DFT results

Calculations on intermetallic CaPdAgGa (R3m) with DFT (r2SCAN) yield a cell volume (hexagonal axes, Z = 3) of 251.3 Å³.
With DFT (LDA), we obtain for InAlB2N4 (P3m1) a cell volume (8 atoms) of 71.73 Å³.
Calculations on indium gallium aluminum antimonide (In2Ga2AlSb5) (I-4m2) with PET-OMat-S (machine-learned potential) yield a cell volume of 651.6 Å³ and a number of atoms in the cell of 20.
Calculations on Mn3 O8 Si1 (P2/m) with r²SCAN+U yield a cell volume (Z = 1) of 106.4 Å³ and a volume per atom of 8.870 Å³.
With hybrid DFT (HSE06), we obtain for zirconium tantalum carbide (Zr3TaC) (Pm-3m) a cell volume of 93.66 Å³ and a number of atoms in the cell of 5.
With DFT (PBEsol), we obtain for intermetallic NiCu (P-6m2) a cell volume of 21.59 Å³ and a number of formula units Z of 1.
Calculations on potassium protactinium uranium telluride (K2PaUTe4) (P2/m) with r²SCAN+rVV10 yield a cell volume (8 atoms) of 286.0 Å³.
With PET-OMat-S (machine-learned potential), we obtain for InAlNSb (R3m) a cell volume (hexagonal axes) of 265.9 Å³ and a number of formula units Z of 3.